r²SCAN gives Cd3Ga2HfO8 (P1, #1) a lattice constant a of 3.349 Å, a lattice parameter b of 6.001 Å and a c of 9.159 Å.
PET-OMat-S (machine-learned potential) predicts that a (010)-oriented surface of Au5Pt (Cmmm, #65) (17.9 Å thick layer) has a surface formation energy of 0.93 J m⁻².
r²SCAN predicts that LaO6TiV (P-1, #2) has a D_calc of 4.38 g/cc, a decomposition energy (negative if stable) of 29 meV per atom and an E_coh per atom of 6.64 eV per atom.
r²SCAN gives Ta2Ru3Rh3 (Pmmm) an elastic constant C11 of 409 GPa, an elastic constant C12 of 226 GPa, an elastic constant C13 of 239 GPa, an elastic constant C22 of 427 GPa, an elastic constant C23 of 228 GPa and an elastic constant C33 of 406 GPa.
SCAN gives CoAl2Sn2 (C2/m) (remark: doubtful: it includes the strain energy of another functional's geometry) an E_form of -0.02 eV per atom.
HSE12 predicts that ordered Ca2Sb0.5As0.5 (P4/mmm, #123) has a min. optical phonon freq. at Γ (imag. as negative) of 99.40 cm⁻¹.
GGA-PBEsol predicts that a (100)-oriented surface of SSbU (P4/nmm, #129) (10.0 Å thick layer) has a net magnetization of 0.79 μ_B/atom.
r²SCAN predicts that Al4CoGe2Y2 (I4/mmm, #139) has a number of electrons in occupied 4d states per Y atom of 2.3, an EF-referenced center of mass of the occupied Y 4d partial DOS of -2.61 eV, a number of electrons in occupied 3d states per Co atom of 8.1, an EF-referenced center of mass of the occupied Co 3d partial DOS of -2.02 eV, a number of electrons in occupied 3p states per Al atom of 2.1 and an EF-referenced center of mass of the occupied Al 3p partial DOS of -4.02 eV.
r²SCAN predicts that BaCd2Li2NaSb4Y (P21/m, #11) has a volume of 27.6 Å^3/atom.
r2SCAN+U predicts that B3CaCrO7 (Cmme, #67) has a dNN(B–O) of 1.39 Å, a dNN(Cr–O) of 1.93 Å and a dNN(Ca–O) of 2.45 Å.
r²SCAN predicts that a (310)-oriented surface of Ag9Al2K (I41/amd, #141) has a surface formation energy of 0.82 J m⁻².
r²SCAN predicts that P replacing Ge (site 5 of 5) in ordered Ge2.5Si1.5C3 (Cm, #8) (1 in every 20 substituted) has a lattice constant a of 23.70 Å, a lattice parameter b of 3.238 Å, a c of 4.730 Å, a mean dopant–neighbour distance over the 2 closest atoms of 1.914 Å and a lattice volume change on a per-atom basis of -0.713 %.